Calculated properties

According to r2SCAN+rVV10, low-temperature germanium disulphide in Fdd2, no. 43 has a unit-cell volume (72 atoms) of 1824 Å³ and a volume per atom of 25.34 Å³.
At the r2SCANh level, Lu3TaO7 in R3m shows a unit-cell volume (hexagonal axes) of 515.1 Å³, a number of atoms in the cell of 33 and a volume per atom of 15.61 Å³.
At the HSE06 level, TlPbF₃ in R3c, no. 161 shows a unit-cell volume (hexagonal axes, Z = 6) of 630.0 Å³ and a volume per atom of 21.00 Å³.
According to r2SCAN, spinel Y₂ZnS₄ has a unit-cell volume of 1322 Å³ and a number of formula units Z of 8.
According to r2SCAN, La2Hf2SiO9 in C2/m has a unit-cell volume of 760.9 Å³ and a number of atoms in the cell of 56.
According to vdW-DF2, Pt3ZrO in Pm-3m has a unit-cell volume of 88.67 Å³ and a number of formula units Z of 1.
At the r2SCANh level, Mg2ZnHgS4 in P-42m shows a unit-cell volume of 179.8 Å³ and a number of atoms in the cell of 8.
At the PBEsol level, CoCu4 in C2/m shows a unit-cell volume (Z = 2) of 111.1 Å³ and a volume per atom of 11.11 Å³.
At the r2SCAN level, Dy2InGe2 in P4/mbm shows a unit-cell volume of 224.8 Å³, a number of formula units Z of 2 and a volume per atom of 22.48 Å³.
According to PBEsol, rhombohedral trinickel carbide has a unit-cell volume (hexagonal axes, Z = 6) of 227.5 Å³.
At the PET-OMat-S (machine-learned potential) level, Pd₂Ge₃ in P6₃/mmc, no. 194 shows a unit-cell volume (10 atoms) of 182.5 Å³.
According to r2SCAN, Co₄NiAl₅ in P4/mmm, no. 123 has a unit-cell volume of 113.6 Å³ and a number of formula units Z of 1.
At the PBEsol level, CuTa₄W₅ in P4/mmm, no. 123 shows a unit-cell volume (10 atoms) of 159.7 Å³ and a volume per atom of 15.97 Å³.
At the PBE level, Sr₂SiSe₄ in P2₁, no. 4 shows a unit-cell volume of 405.6 Å³ and a number of formula units Z of 2.
According to r2SCAN, Sc2Co2In in P4/mbm has a unit-cell volume (Z = 2) of 173.7 Å³.
According to HSE06, ZrMo₂Si₆ in C222, no. 21 has a unit-cell volume (18 atoms) of 255.2 Å³.
According to r2SCAN+rVV10, magnesium telluride in R-3m, no. 166 has a unit-cell volume (hexagonal axes, Z = 9) of 467.8 Å³.
At the r2SCAN level, AgAuO2 in Pmmm shows a unit-cell volume (4 atoms) of 60.60 Å³ and a volume per atom of 15.15 Å³.
According to r2SCAN+rVV10, CsRu(CN)₃ in I-43m, no. 217 has a unit-cell volume (64 atoms) of 1119 Å³ and a volume per atom of 17.49 Å³.
At the PET-OMat-S+D3(BJ) (machine-learned potential) level, Ga₂AlAsSb₂ in Imm2, no. 44 shows a unit-cell volume (Z = 2) of 321.4 Å³.
According to PBEsol, RhCoAl₂ in Fm-3m, no. 225 has a unit-cell volume of 196.3 Å³ and a number of formula units Z of 4.
At the r2SCAN+rVV10 level, VSI in Pnma shows a unit-cell volume (Z = 4) of 307.1 Å³ and a volume per atom of 25.59 Å³.
According to PBEsol, RbKO₆ in C2/m, no. 12 has a unit-cell volume (16 atoms) of 270.1 Å³.
According to r2SCAN, SiBPO6 in P1 has a unit-cell volume (Z = 1) of 94.23 Å³.
At the LDA level, Pt₃Al₇ in Im-3m, no. 229 shows a unit-cell volume (40 atoms) of 654.4 Å³.
According to r2SCAN, Ag₂CaSrCl₆ in R3, no. 146 has a unit-cell volume (hexagonal axes) of 806.7 Å³ and a number of formula units Z of 3.
According to r2SCAN+rVV10, Pb₇Sn₈NbTe₁₆ in Cm, no. 8 has a unit-cell volume (64 atoms) of 2077 Å³.
According to vdW-DF-cx, NaCl-type indium(II) telluride has a unit-cell volume of 236.5 Å³ and a number of formula units Z of 4.
At the PBE level, cubic perovskite CsCaCl3 in Pm-3m shows a unit-cell volume (5 atoms) of 162.9 Å³.
At the PET-OMat-S (machine-learned potential) level, Ba₃Pd₂P₄ in C2/m, no. 12 shows a unit-cell volume (Z = 2) of 438.4 Å³.
According to vdW-DF-cx, Ga2AlN2As in P3m1 has a unit-cell volume (Z = 1) of 85.88 Å³.
At the MACE-MPA-0 (machine-learned potential) level, LaBiCu₂O₂Te₂ in P4mm, no. 99 shows a unit-cell volume of 162.4 Å³, a number of formula units Z of 1 and a volume per atom of 20.30 Å³.